Computed values

| Compound | Space group | Theory | Result |
|---|---|---|---|
| BiBr₂F | Immm | r2SCAN+rVV10 | cell volume 235.7 Å³; number of atoms in the cell 8 |
| Y₄In₅Se₃ | C2/m | DFT (PBEsol) | cell volume (24 atoms) 577.8 Å³; volume per atom 24.07 Å³ |
| D022 VNi₃ | I4/mmm | DFT (PBEsol) | volume of the conventional unit cell (Z = 2) 86.11 Å³ |
| Cu₂InAlTe₄ | I4̄2m | r2SCAN+D3(BJ)-ATM | volume of the conventional unit cell (16 atoms) 454.5 Å³ |
| SrZn₂N₂ | P2/m | DFT (PBEsol) | unit cell volume 72.51 Å³; number of formula units Z 1 |
| Mg₆SnP | Amm2 | DFT-LDA | unit cell volume (16 atoms) 345.1 Å³ |
| ZrAu₅P | P4/mmm | r2SCAN+SOC | unit cell volume (Z = 1) 129.7 Å³ |
| K₂ScSbTe₂S₂ | P2/m | r2SCAN meta-GGA | unit-cell volume (8 atoms) 239.4 Å³ |
| Cr23OsO72 | Pm | r2SCAN+rVV10 | unit-cell volume 1319 Å³; number of atoms in the cell 96 |
| InGaS3 | P63/mmc | DFT (PBE) | cell volume V (Z = 2) 218.3 Å³ |
| La2GeSiO7 | Cm | SevenNet-0+D3(BJ) (machine-learned potential) | unit-cell volume (Z = 2) 336.7 Å³; volume per atom 15.30 Å³ |
| Ba₆BiP₂I₃ | C2/m | r2SCAN+rVV10 | unit cell volume 1008 Å³; number of formula units Z 2; volume per atom 42.01 Å³ |